Computed values

rVV10 gives a 2D form of Zr3NbS8 (R-3m) (thickness of 2 layers) a cleavage energy of 0.38 J/m².
rVV10 predicts that a sheet of InGa5Se2S4 (Cm) (1 layer) has a cleavage energy of 0.33 J/m².
r2SCAN+D3(BJ)-ATM gives a 2D form of ordered W0.5Mo0.5S0.5Se1.5 (P2_1/m) (1 layer thick) a cleavage energy of 0.32 J/m².
rVV10 predicts that a 2D form of ordered Hf0.25Zr0.5Ti0.25S2 (Pm) (1 layer thick) has a cleavage energy of 0.38 J/m².
rVV10 predicts that a sheet of Eu3Bi2S4F4 (I4/mmm) (2 layers) has a cleavage energy of 0.76 J/m².
r2SCAN+D3(BJ) gives a 2D form of Zr3TaSe8 (R-3m) (1 layer thick) a cleavage energy of 0.34 J/m².
vdW-DF-cx gives a sheet of Ti2Sn3S6Se4 (C2/m) (2 layers) a cleavage energy of 0.32 J/m².
LDA predicts that a 2D form of GeI2 (P-3m1) (1 layer thick) has a cleavage energy of 0.14 J/m².
LDA gives a sheet of CrGa2S4 (P-3m1) (1 layer) a cleavage energy of 0.15 J/m².
MACE-MPA-0+D3(BJ) (machine-learned potential) gives a 2D form of BiTe2 (C2/m) (1 layer thick) a cleavage energy of 0.64 J/m².
rVV10 gives a sheet of ZrS2 (R-3m) (5 layers) a cleavage energy of 0.37 J/m².
rVV10 predicts that a 2D form of HfSbTe4 (C2/m) (1 layer thick) has a cleavage energy of 0.42 J/m².